Calculated properties

We ran PBEsol+DMFT on AlCu2Pt2Co (Fmm2) (external pressure of 12 GPa) and found that its electronic heat capacity coefficient γ is 24.972 mJ/(mol K²).
We ran PBEsol+DMFT on Pt6WTi (P-6m2) and found that its electronic heat capacity coefficient γ is 9.320 mJ/(mol K²).
We ran PBEsol+DMFT on BiTi (P2_13) and found that its electronic heat capacity coefficient γ is 4.282 mJ/(mol K²).
We ran PBEsol+DMFT on NiB (P2_1/m) and found that its electronic heat capacity coefficient γ is 1.420 mJ/(mol K²).
We ran PBEsol+DMFT on TaNbVWTe8 (Cm) (+4.5% biaxial strain in the (100) plane) and found that its electronic heat capacity coefficient γ is 52.74 mJ/(mol K²).
When PbCu2S2Te (Imm2) is calculated with PBEsol+DMFT, the electronic heat capacity coefficient γ is 11.592 mJ/(mol K²).
We ran PBEsol+DMFT on PtNiNb (C2/c) and found that its electronic heat capacity coefficient γ is 6.369 mJ/(mol K²).
We ran PBEsol+DMFT on VW3Se8 (Pmm2) (-1% biaxial strain in the (010) plane) and found that its electronic heat capacity coefficient γ is 8.30 mJ/(mol K²).